Computed values

Crystal; Symmetry; Functional; Result
LuPd2Al; Cmcm; DFT-r2SCAN; "volume of the conventional unit cell 279.5 Å³; number of formula units Z 4"
Ta3Ru2Ga; P4/mmm; DFT-r2SCAN; "volume of the conventional unit cell 96.79 Å³; number of atoms in the cell 6"
Sr2HfRuO6; I4/m; SevenNet-l3i5 (machine-learned potential); volume of the conventional unit cell (20 atoms) 264.4 Å³
TaCo3; I4/mmm; SevenNet-0 (machine-learned potential); "volume of the conventional unit cell 193.2 Å³; number of atoms in the cell 16; volume per atom 12.07 Å³"